Calculated properties

According to revTPSS, orthorhombic cesium lead bromide has a unit-cell volume (20 atoms) of 821.4 Å³.

According to vdW-DF2, Fe2Pt [Cmmm] has a unit-cell volume (Z = 4) of 173.5 Å³ and a volume per atom of 14.46 Å³.